Simulation summary

Within DFT-PBEsol, rhombohedral EuCa6 (space group R-3, #148) is found to have a conventional cell volume (hexagonal axes) of 837.2 Å³, a number of formula units Z of 3 and a volume per atom of 39.87 Å³.
Within rigid-ion Morse (force field), hexagonal Cu6MgO4 (space group P6_3mc, #186) (remark: doubtful: it relaxed to a cell whose proportions differ from the given one's by over 8%) is found to have a unit cell volume of 183.3 Å³, a number of formula units Z of 2 and a volume per atom of 8.331 Å³.
Within PET-OMAD-S (machine-learned potential), rhombohedral ordered Mg0.5Zn0.5O (space group R-3m, #166) is found to have a unit cell volume (hexagonal axes, 12 atoms) of 114.5 Å³.
WNi4 (space group I4/m) was studied in DFT-r2SCAN, where its volume of the unit cell equals 113.8 Å³, its number of formula units Z equals 2 and its volume per atom equals 11.38 Å³.